DFT results

Task: estimate the optB86b-vdW result for cerium dialuminide [#227].
Answer: net moment per formula unit 0.92 μB

Q: What does PBEsol give for CrB-type niobium monoboride?
A: The magnetic moment is 0.00 μB per formula unit.

Q: What does r2SCAN+U+rVV10 give for FeBr2F [Immm]?
A: The total magnetic moment is 0.00 μB per formula unit.

Q: What does SCAN give for NiFeB2 [#119] (remark: another spin order may be lower)?
A: The total magnetic moment is 1.37 μB per formula unit.

Task: estimate the optPBE-vdW result for Sn2Co3 [#123] (remark: doubtful; another spin order may be lower).
Answer: net magnetic moment 3.09 μB per formula unit

Q: What does AM05 give for Pt2MnHf [#139] (remark: other calculations of this phase find no net moment)?
A: The total magnetic moment is 3.69 μB per formula unit.

Q: What does r2SCAN+rVV10 give for zirconium silicon selenide [#129]?
A: The net moment m per formula unit is 0.00 Bohr magnetons.

Task: estimate the PBE+U result for CsVRe2O8 [P-3m1] (remark: another spin order may be lower).
Answer: M_tot 2.00 μB per formula unit

Q: What does r2SCAN+U+rVV10 give for WBeCl5 [#12]?
A: The magnetic moment is 0.00 μB/formula unit.

Task: estimate the r2SCAN+rVV10 result for vanadium(III) oxyfluoride [#92].
Answer: M_tot 2.00 μB per formula unit

Task: estimate the r2SCAN+rVV10 result for LuHCl [#166].
Answer: total magnetic moment per formula unit 0.00 μB

Q: What does r2SCAN give for Ba2Be4Al2O9 [P-62c]?
A: The net moment is 0.00 μB/formula unit.